First-principles data

Ga$_3$Sc$_5$ [P6$_3$/mcm] by r2SCAN meta-GGA → n(Sc 3d) per atom summed over filled states 1.7, centre of gravity of the occupied Sc 3d states with respect to the Fermi energy -1.08 eV, n(Ga 4s) per atom summed over filled states 1.3, centre of gravity of the occupied Ga 4s states with respect to the Fermi energy -6.04 eV, n(Ga 4p) per atom summed over filled states 2.8, centre of gravity of the occupied Ga 4p states with respect to the Fermi energy -1.50 eV
cubic Ga12PtTb4 [Im-3m] by r2SCAN meta-GGA → n(Tb 5d) per atom summed over filled states 2.4, centre of gravity of the occupied Tb 5d states with respect to the Fermi energy -2.83 eV, n(Pt 5d) per atom summed over filled states 8.9, centre of gravity of the occupied Pt 5d states with respect to the Fermi energy -4.10 eV, n(Ga 4s) per atom summed over filled states 1.1, centre of gravity of the occupied Ga 4s states with respect to the Fermi energy -6.50 eV
SrZn11Al [C2/m] by r2SCAN meta-GGA → n(Zn 3d) per atom summed over filled states 10, centre of gravity of the occupied Zn 3d states with respect to the Fermi energy -7.75 eV, n(Al 3p) per atom summed over filled states 3.6, centre of gravity of the occupied Al 3p states with respect to the Fermi energy -3.83 eV
PuAgBa$_2$O$_6$ [C2/m] by r2SCAN+U → n(Ag 4d) per atom summed over filled states 9.7, occupied Ag 4d band center relative to the valence band maximum -2.13 eV, n(Ba 5p) per atom summed over filled states 5.9, occupied Ba 5p band center relative to the valence band maximum -11.60 eV, n(Pu 6d) per atom summed over filled states 1.7, occupied Pu 6d band center relative to the valence band maximum -4.04 eV
Pd$_6$AcRbO$_8$ [Pm$\bar{3}$] by r2SCAN meta-GGA → n(Pd 4d) per atom summed over filled states 8.6, centre of gravity of the occupied Pd 4d states with respect to the Fermi energy -2.67 eV, n(O 2p) per atom summed over filled states 4.8, centre of gravity of the occupied O 2p states with respect to the Fermi energy -3.99 eV
InSr$_2$N [Cmcm] by r2SCAN+rVV10 → n(In 5s) per atom summed over filled states 1.4, centre of gravity of the occupied In 5s states with respect to the Fermi energy -5.01 eV, n(In 5p) per atom summed over filled states 2.3, centre of gravity of the occupied In 5p states with respect to the Fermi energy -1.46 eV, n(N 2p) per atom summed over filled states 4.8, centre of gravity of the occupied N 2p states with respect to the Fermi energy -0.92 eV
Lu4N2S3 [C2/m] by r2SCAN meta-GGA → n(S 3p) per atom summed over filled states 4.7, occupied S 3p band center relative to the valence band maximum -2.93 eV
NaSbO3 [Fd-3m] by r2SCAN meta-GGA → n(Sb 5s) per atom summed over filled states 0.7, occupied Sb 5s band center relative to the valence band maximum -7.98 eV, n(Sb 5p) per atom summed over filled states 1.1, occupied Sb 5p band center relative to the valence band maximum -4.51 eV, n(O 2p) per atom summed over filled states 5.1, occupied O 2p band center relative to the valence band maximum -2.15 eV
Nd3O3(PO4) [C2/m] by r2SCAN meta-GGA → n(Nd 5d) per atom summed over filled states 1.2, occupied Nd 5d band center relative to the valence band maximum -1.94 eV, n(P 3p) per atom summed over filled states 1.0, occupied P 3p band center relative to the valence band maximum -5.17 eV, n(O 2p) per atom summed over filled states 4.9, occupied O 2p band center relative to the valence band maximum -1.96 eV
BaTiSe2S [P4/mmm] by r2SCAN+rVV10 → n(Ba 5p) per atom summed over filled states 6.0, centre of gravity of the occupied Ba 5p states with respect to the Fermi energy -13.00 eV, n(Ti 3d) per atom summed over filled states 2.7, centre of gravity of the occupied Ti 3d states with respect to the Fermi energy -3.29 eV, n(Se 4p) per atom summed over filled states 4.9, centre of gravity of the occupied Se 4p states with respect to the Fermi energy -2.59 eV
ZnPbBP$_2$O$_9$ [P$\bar{1}$] by r2SCAN meta-GGA → n(Pb 6s) per atom summed over filled states 1.9, occupied Pb 6s band center relative to the valence band maximum -4.89 eV, n(Pb 6p) per atom summed over filled states 0.8, occupied Pb 6p band center relative to the valence band maximum -3.40 eV, n(Zn 3d) per atom summed over filled states 9.9, occupied Zn 3d band center relative to the valence band maximum -3.78 eV
Ru$_6$MoSc$_5$ [Immm] by r2SCAN meta-GGA → n(Sc 3d) per atom summed over filled states 1.8, centre of gravity of the occupied Sc 3d states with respect to the Fermi energy -1.94 eV, n(Mo 4d) per atom summed over filled states 5.0, centre of gravity of the occupied Mo 4d states with respect to the Fermi energy -3.07 eV, n(Ru 4d) per atom summed over filled states 7.5, centre of gravity of the occupied Ru 4d states with respect to the Fermi energy -2.02 eV
Al$_2$Rb$_2$P$_2$O [C2/m] by r2SCAN meta-GGA → n(Rb 4p) per atom summed over filled states 6.0, occupied Rb 4p band center relative to the valence band maximum -11.23 eV, n(Al 3p) per atom summed over filled states 1.5, occupied Al 3p band center relative to the valence band maximum -4.75 eV, n(P 3p) per atom summed over filled states 4.3, occupied P 3p band center relative to the valence band maximum -1.57 eV
Au$_5$Fe [P$\bar{6}$2m] by r2SCAN meta-GGA → n(Fe 3d) per atom summed over filled states 6.5, centre of gravity of the occupied Fe 3d states with respect to the Fermi energy -3.41 eV, n(Au 5d) per atom summed over filled states 9.7, centre of gravity of the occupied Au 5d states with respect to the Fermi energy -4.52 eV
Cs2OsP2 [Ibam] by r2SCAN+rVV10 → n(Cs 5p) per atom summed over filled states 5.9, centre of gravity of the occupied Cs 5p states with respect to the Fermi energy -10.44 eV, n(Os 5d) per atom summed over filled states 7.1, centre of gravity of the occupied Os 5d states with respect to the Fermi energy -3.80 eV, n(P 3p) per atom summed over filled states 3.9, centre of gravity of the occupied P 3p states with respect to the Fermi energy -3.60 eV
Mg$_2$K$_2$TeO$_6$ [C2/m] by r2SCAN meta-GGA → n(K 3p) per atom summed over filled states 6.0, occupied K 3p band center relative to the valence band maximum -11.96 eV, n(Te 5s) per atom summed over filled states 0.7, occupied Te 5s band center relative to the valence band maximum -8.55 eV, n(Te 5p) per atom summed over filled states 1.3, occupied Te 5p band center relative to the valence band maximum -4.58 eV
BiCu$_4$Ba$_2$Sb$_3$ [P$\bar{4}$m2] by r2SCAN meta-GGA → n(Ba 5p) per atom summed over filled states 6.0, centre of gravity of the occupied Ba 5p states with respect to the Fermi energy -13.61 eV, n(Cu 3d) per atom summed over filled states 9.8, centre of gravity of the occupied Cu 3d states with respect to the Fermi energy -2.89 eV, n(Bi 6s) per atom summed over filled states 1.9, centre of gravity of the occupied Bi 6s states with respect to the Fermi energy -11.09 eV
IrAuTe$_2$ [R$\bar{3}$m] by r2SCAN+rVV10 → n(Te 5p) per atom summed over filled states 4.1, occupied Te 5p band center relative to the valence band maximum -4.00 eV
AuNi$_8$Sc$_3$ [R3m] by r2SCAN meta-GGA → n(Sc 3d) per atom summed over filled states 2.0, centre of gravity of the occupied Sc 3d states with respect to the Fermi energy -2.40 eV, n(Ni 3d) per atom summed over filled states 8.9, centre of gravity of the occupied Ni 3d states with respect to the Fermi energy -1.94 eV, n(Au 5d) per atom summed over filled states 9.6, centre of gravity of the occupied Au 5d states with respect to the Fermi energy -5.04 eV
Heusler InAg$_2$Nd by r2SCAN meta-GGA → n(Nd 5d) per atom summed over filled states 2.5, centre of gravity of the occupied Nd 5d states with respect to the Fermi energy -2.16 eV, n(Ag 4d) per atom summed over filled states 9.7, centre of gravity of the occupied Ag 4d states with respect to the Fermi energy -4.99 eV, n(In 5s) per atom summed over filled states 1.3, centre of gravity of the occupied In 5s states with respect to the Fermi energy -5.69 eV
CsScO2 [I-42d] by r2SCAN meta-GGA → n(Cs 5p) per atom summed over filled states 5.9, occupied Cs 5p band center relative to the valence band maximum -7.35 eV, n(Sc 3d) per atom summed over filled states 1.3, occupied Sc 3d band center relative to the valence band maximum -1.48 eV, n(O 2p) per atom summed over filled states 5.1, occupied O 2p band center relative to the valence band maximum -1.14 eV
Sn$_2$AlY$_2$ [Immm] by r2SCAN meta-GGA → n(Sn 5p) per atom summed over filled states 2.9, centre of gravity of the occupied Sn 5p states with respect to the Fermi energy -2.64 eV
C$_5$H$_3$AgBrNO$_3$S [C2/c] by r2SCAN+rVV10 → n(Ag 4d) per atom summed over filled states 9.9, occupied Ag 4d band center relative to the valence band maximum -1.80 eV, n(C 2p) per atom summed over filled states 2.6, occupied C 2p band center relative to the valence band maximum -5.70 eV, n(O 2p) per atom summed over filled states 4.8, occupied O 2p band center relative to the valence band maximum -3.92 eV
Ca2Rh4PdSb3 [P-4m2] by r2SCAN meta-GGA → n(Sb 5p) per atom summed over filled states 3.5, centre of gravity of the occupied Sb 5p states with respect to the Fermi energy -4.02 eV